DFT results

compound  space group  case  measured  theory  calculated electronic band gap [eV]
MnPaSe3  Cmcm  -  -  r2SCAN meta-GGA  0.22
MgMn3TiO8  P1, No. 1  -  -  HSE06 hybrid DFT  2.25
Sn2TiS2Se4  P-3m1, No. 164  under biaxial strain of +1.5% in the (0001) plane  -  CAM-B3LYP  3.34
GeAs4Te7  P-3m1, No. 164  -  -  HSE06 hybrid DFT  0.51
Sc6AgGa2  P4_2/mnm, No. 136  -  -  r2SCAN meta-GGA  0.00
La6Ag2Al  Immm  -  -  r2SCAN meta-GGA  0.00
La3HgO  Pm-3m, No. 221  -  -  r²SCAN+rVV10  0.00
Cu3Ti  Pmmn, No. 59  -  -  DFT-LDA  0.00
Rb3TaTe4  I-43m  +3.6% biaxial strain in the (001) plane, other dimensions held  -  r2SCAN meta-GGA  1.68
MgPtGa5  P4/mmm, No. 123  -  -  r2SCAN meta-GGA  0.00
Pd5AgTe  P4/mmm, No. 123  -  -  HSE06 hybrid DFT  0.00
PtNi2Si4  R-3m, No. 166  -  -  LDA (VWN)  0.00
CuSO4  C2/c, No. 15  -  -  HSE06 hybrid DFT  4.19
RhTe2  C2/m, No. 12  -  RhTe2 (pyrite type, Pa-3): band gap 0 eV (a metal, no gap)  vdW-DF-cx  0.00
Ca10Si3O12(SO4)3F2  P-6, No. 174  -  -  HSE06 hybrid DFT  6.36
spinel ZnGa2O4  Fd-3m, No. 227  -  -  RS-DDH  4.94
MnRhPdAl  I-4m2  -  -  r2SCAN meta-GGA  0.00
C2N2  Pbca  at 3 GPa  -  HSE06+D3  5.60
CeMo3(BO3)4  R32, No. 155  -  -  HSE06 hybrid DFT  3.94
Sr6Ag2NS  P2_1/c, No. 14  -  -  HSE06 hybrid DFT  0.00
RuCu2  P-3m1  -  -  r2SCAN meta-GGA  0.00
ZnIr2Se4  Fd-3m, No. 227  -  -  HSE06 hybrid DFT  1.64
Ti2Ru5SiB2  P4/mbm, No. 127  -  -  HSE06 hybrid DFT  0.00
Zr4SbC2As  P-6m2, No. 187  -  -  AM05  0.00